{"compound": "La3BiS3", "space_group": "C2/m", "method": "HISS", "V/N [Å³/atom]": 34.0}